Calculated properties

| Crystal | Space group | System | Method | Remark | Work function [eV] |
|---|---|---|---|---|---|
| intermetallic BaHg | Pm3̄m, cubic | (100) slab, outermost layer Ba, subsurface Hg | r2SCAN meta-GGA | - | 2.6 |
| intermetallic TaMn₂Fe₆ | R3̄, rhombohedral | (54̄1̄3) slab | r2SCAN meta-GGA | - | 4.0 |
| WFe2Zn | Fm-3m | (110) surface | r2SCAN meta-GGA | - | 4.9 |
| barium strontium iron oxide BaSr₂FeO₅ | - | (010) film, ~12 Å thick, indexed on the ordered crystal's axes | DFT (PBEsol) | doubtful | 3.6 |
| Y2BiO2 | Cmce | (100) surface | r²SCAN+rVV10 | - | 4.7 |
| WNi3Zn2 | P4/mmm | (110) surface, 7.5 Å film | vdW-DF-cx | - | 4.8 |
| intermetallic ThPt₃ | Pm3̄m, cubic | (221) slab | r2SCAN meta-GGA | - | 3.8 |
| Mo3C2 | C2/m | (20-1) surface | DFT-LDA | - | 4.5 |
| NdMgSn | I4/mmm | (110) surface, ending in half a plane of Mg over NdSn | r2SCAN meta-GGA | - | 3.7 |
| SrMgGa4 | P-6m2 | (11-20) surface, 6.6 Å film | vdW-DF3-opt2 | - | 3.6 |
| intermetallic SrGa₄ | I4/mmm, tetragonal | (001) slab, outermost layer a half layer of Sr, subsurface Ga | r2SCAN meta-GGA | - | 3.0 |
| MnPt7Ge2 | I4/mmm | (100) surface, 3.9 Å film | HSE06 hybrid DFT | - | 4.9 |